With r2SCAN, we obtain for CaRh2 in P63/mmc a reflectance (λ = 450 nm) of 59 %, a reflectance (λ = 550 nm) of 59 %, a reflectance (λ = 633 nm) of 60 % and a reflectance (λ = 650 nm) of 61 %. Calculations on P63/mmc AuSn(0001) on F-43m AlP(110) with r2SCAN+rVV10 (remark: this method failed a lab check: work of separation) yield a work of separation of 1.09 J/m². With HSE06, we obtain for As4B4InN in R3m (-1.2% isotropic strain within the (10-10) plane) a cell volume per atom of 13.8 Å³/atom. Calculations on the OsY–amorphous HfO2 interface with r2SCAN with HSE06 band edges (remark: a learned potential made the glass; doubtful) yield a Schottky barrier Φp of 4.467 eV. Calculations on n-type carriers in Na2O8S2 in P-1 with HSE06 with spin–orbit coupling (remark: The electrons are so heavy that they may hop rather than move in bands, which the calculation assumes) yield a Seebeck coefficient S at T = 600 K and doping concentration 1e+18 cm⁻³ of -792 μV/K, a Seebeck coefficient S at T = 600 K and doping concentration 1e+19 cm⁻³ of -593 μV/K, a Seebeck coefficient S at T = 600 K and doping concentration 1e+20 cm⁻³ of -394 μV/K and a Seebeck coefficient S at T = 600 K and doping concentration 1e+21 cm⁻³ of -192 μV/K. With r2SCAN+rVV10, we obtain for BiGa in P4/nmm an EFG Vzz (Ga) of -1.89 ×10²¹ V/m², a Ga quadrupolar asymmetry parameter ηQ of 0.00, a magnitude of e²qQ/h at the Ga site of 7.83 MHz, a Ga NQR frequency ν_NQR (highest line) of 3.92 MHz, an EFG Vzz (Bi) of -23.7 ×10²¹ V/m² and a Bi quadrupolar asymmetry parameter ηQ of 0.00. With r2SCAN, we obtain for PdAg6Au2 in C2/m a volume-normalised absorption cross-section of a small spherical particle in water over 400–700 nm of 35 μm²/μm³ and a volume-normalised absorption cross-section of a small spherical particle in water over 700–1350 nm of 1.9 μm²/μm³. With r2SCAN, we obtain for Al4CoLa in Pmma an EFG Vzz (La) of 6.80 ×10²¹ V/m², a La quadrupolar asymmetry parameter ηQ of 0.59, a magnitude of e²qQ/h at the La site of 33.9 MHz, a La NQR frequency ν_NQR (highest line) of 6.99 MHz, an EFG Vzz (Co) of -1.69 ×10²¹ V/m² and a Co quadrupolar asymmetry parameter ηQ of 0.21.